DFT results

At the EAM (force field) level, tetragonal Co4Pd5 (I4/mmm, No. 139) shows a unit cell volume of 240.3 Å³ and a number of atoms in the cell of 18.
According to AM05, orthorhombic Ag2SnSSe2 (Cmc21, No. 36) has a unit-cell volume of 637.3 Å³ and a number of formula units Z of 4.
At the r²SCAN level, EuNi5 (P6/mmm) shows a cell volume (6 atoms) of 82.02 Å³.
At the MACE-MPA-0 (machine-learned potential) level, trigonal Ir2NiGe2Si (P3m1, No. 156) shows a cell volume (6 atoms) of 88.95 Å³.
At the r²SCAN level, orthorhombic Fe4AsP (Imma, No. 74) (remark: not the ground state) shows a volume of the unit cell of 296.7 Å³, a number of formula units Z of 4 and a volume per atom of 12.36 Å³.
At the HSE06 level, KBaSrYTi4O12 (Amm2) shows a volume of the conventional unit cell (Z = 2) of 511.2 Å³.
At the r²SCAN level, trigonal RaAs2O6 (P-31m, No. 162) shows a cell volume V of 126.6 Å³ and a number of atoms in the cell of 9.
At the optB88-vdW level, trigonal germanium carbide (P3m1, No. 156) shows a cell volume of 124.8 Å³, a number of formula units Z of 5 and a volume per atom of 12.48 Å³.
At the PET-OMat-S (machine-learned potential) level, MnCoSn (P63/mmc) shows a cell volume V (6 atoms) of 89.08 Å³ and a volume per atom of 14.85 Å³.
At the r2SCAN+SOC level, monoclinic TiTa2W8 (C2/m, No. 12) shows a conventional cell volume of 356.3 Å³ and a number of formula units Z of 2.
According to PBE, tetragonal Al2AsSb (P-4m2, No. 115) has a cell volume V of 106.8 Å³, a number of formula units Z of 1 and a volume per atom of 26.71 Å³.
At the PET-MAD-S 1.6 (machine-learned potential) level, cubic CaMgLaAg (F-43m, No. 216) shows a cell volume (16 atoms) of 454.1 Å³.
At the PBE level, orthorhombic MgZnCl4 (Cmmm, No. 65) shows a volume of the conventional unit cell of 267.4 Å³, a number of formula units Z of 2 and a volume per atom of 22.29 Å³.
At the SCAN+rVV10 level, tetragonal V8Ir (I4/mmm, No. 139) shows a volume of the conventional unit cell of 234.5 Å³, a number of formula units Z of 2 and a volume per atom of 13.03 Å³.
At the r2SCAN+D4 level, rhombohedral Ge2SiAs (R-3m, No. 166) shows a unit cell volume (hexagonal axes) of 538.8 Å³ and a number of atoms in the cell of 24.
At the PET-OMat-S (machine-learned potential) level, trigonal Ti2W4CN5 (P3m1, No. 156) shows a unit cell volume of 123.1 Å³ and a number of formula units Z of 1.